First-principles data

Experiment gives NiSeO4 (Cmcm) a Néel temperature of 27 K (orthorhombic). r²SCAN+U predicts that NiSeO4 in Cmcm, #63 has an antiferromagnetic ordering temperature of 26 K, a mean-field ordering temperature of 39 K and a Curie–Weiss θ of -56 K.
r²SCAN+U gives cobaltkieserite (CoSO4·H2O) an antiferromagnetic ordering temperature of 17 K, a mean-field ordering temperature of 23 K, a Curie–Weiss θ of -21 K, a magnon bandwidth of 4.2 meV, a maximum magnon velocity of 1.8 km s⁻¹ and a min. magnon speed of 1.4 km s⁻¹.
r²SCAN+U gives LiSrNiF6 in P-31c, #163 an antiferromagnetic ordering temperature of 1.3 K, a mean-field ordering temperature of 1.5 K, a Curie–Weiss θ of -0.50 K, a magnon bandwidth of 0.29 meV and a maximum magnon velocity of 0.13 km s⁻¹.
r2SCAN gives Zr2Co2Si in Cmmm, #65 an antiferromagnetic ordering temperature of 452 K, a mean-field ordering temperature of 600 K and a Curie–Weiss θ of 171 K.
r2SCAN predicts that GdPS4 in I4_1/acd, #142 has an antiferromagnetic ordering temperature of 4.4 K, a mean-field ordering temperature of 5.9 K, a Curie–Weiss θ of -2.4 K, a magnon bandwidth of 0.57 meV and a maximum magnon velocity of 0.18 km s⁻¹.
r²SCAN+U gives Na2ZnCoF6 in P2_1/c, #14 an antiferromagnetic ordering temperature of 1.1 K, a mean-field ordering temperature of 2.3 K, a Curie–Weiss θ of -4.9 K, a magnon bandwidth of 0.63 meV and a maximum magnon velocity of 0.37 km s⁻¹.
r²SCAN+U gives MgMn2F6 in P42/mnm an antiferromagnetic ordering temperature of 16 K, a mean-field ordering temperature of 30 K, a Curie–Weiss θ of -27 K, a magnon bandwidth of 3.5 meV, a maximum magnon velocity of 0.99 km s⁻¹ and a min. magnon speed of 0.33 km s⁻¹.
r²SCAN+U predicts that Ba2Co(PO4)2 in P2_1/c, #14 has an antiferromagnetic ordering temperature of 3.5 K, a mean-field ordering temperature of 5.4 K, a Curie–Weiss θ of -5.7 K, a magnon bandwidth of 0.95 meV, a maximum magnon velocity of 0.55 km s⁻¹ and a min. magnon speed of 0.37 km s⁻¹.